Calculations on free carriers (electrons) in triclinic C₄H₆ClLiO₆ (space group P1̄) with HSE06 + spin-orbit coupling (remark: The electrons are so heavy that they may hop rather than move in bands, which the calculation assumes) yield a thermoelectric power (TEP) at 300 K with doping of 1e+18 per cubic centimetre of -708 uV/K, a thermoelectric power (TEP) at 300 K with doping of 1e+19 per cubic centimetre of -510 uV/K, a thermoelectric power (TEP) at 300 K with doping of 1e+20 per cubic centimetre of -312 uV/K and a thermoelectric power (TEP) at 300 K with doping of 1e+21 per cubic centimetre of -126 uV/K. Calculations on free carriers (electrons) in monoclinic Be2 F5 Rb1 (space group C2) with r2SCAN + spin-orbit coupling yield a thermoelectric power (TEP) at 300 K with doping of 1e+18 per cubic centimetre of -425 uV/K, a thermoelectric power (TEP) at 300 K with doping of 1e+19 per cubic centimetre of -232 uV/K and a thermoelectric power (TEP) at 300 K with doping of 1e+20 per cubic centimetre of -79 uV/K.